Crystal & Space group & Case & Functional & Result \\
\hline
Sc₅Ag₄Si₆(100) slab & Immm & Sc₅Ag₄Si₆ termination above Sc₅Ag₄Si₆ & DFT-r2SCAN & Δz of surface Ag (positive away from the slab center) -0.07 Å \\
BaPd₂Sb₂(100) slab & P4/nmm & BaPd₂Sb₂ termination above BaPd₂Sb₂ & DFT-r2SCAN & Δz of surface Ba (positive away from the slab center) 0.01 Å; Δz of surface Sb (positive away from the slab center) 0.12 Å \\
La₂NiGa₁₀(116) slab & I4/mmm & Ga termination above 3 Ga & DFT-r2SCAN & Δz of surface Ga (positive away from the slab center) 0.00 Å \\
Y₆GaBi₂(101̄0) slab & P6̄2m & Y termination above Bi & r2SCAN+rVV10 & Δz of surface Y (positive away from the slab center) -0.24 Å \\
tin(IV) selenide (SnSe₂) & R3̄m & (011̄8) surface, Se (out of SnSe₂) termination above SnSe (out of SnSe₂) and SnSe₂ & r2SCAN+rVV10 & Δz of surface Se (positive away from the slab center) -0.36 Å \\
TmAu₂(101) slab & I4/mmm & Au termination above Tm & DFT-r2SCAN & Δz of surface Au (positive away from the slab center) -0.12 Å \\
Cu₄P₃Se₄(101) slab & P1̄ & CuSe termination above P & DFT-r2SCAN & Δz of surface Se (positive away from the slab center) 0.22 Å; Δz of surface Cu (positive away from the slab center) -1.12 Å \\
Cu2ZnSiTe2Se2 & Fmm2 & (010) surface, ending in half a plane of Cu2Te2 over ZnSiSe2 & DFT-r2SCAN & Δz of surface Te (positive away from the slab center) 0.31 Å; Δz of surface Cu (positive away from the slab center) -0.78 Å \\